First-principles data

r²SCAN predicts that CaBeZr2N4 (Cmcm, No. 63) has an electron DOS mass mde of 0.43 m_0, a conduction band effective density of states Nc at 300 K of 7.1e+18 cm⁻³, an energy separation to the next conduction band of 0.51 eV, a hole mass of 0.97 m_0, a mh* (DOS) of 2.6 m_0 and an effective DOS Nv (T = 300 K) of 1e+20 cm⁻³.

r2SCAN+rVV10 shifted to the HSE06 gap gives BaSr2S3 (Immm, No. 71) a refractive index n (λ → ∞) of 2.08, a high-frequency relative permittivity of 4.34, a refractive index n (λ = 589 nm) of 2.17, a birefringence in the long-wavelength limit of 0.003, a birefringence (λ = 589 nm) of 0.003 and a reciprocal dispersive power of 17.

r²SCAN gives Mn2Rh5CuB2 (P4/mbm, No. 127) a magnetic moment per atom of 0.00 μ_B/atom.

r²SCAN gives Y2Zn2Te (R-3m, No. 166) a volume per atom of 24.2 Å3/atom.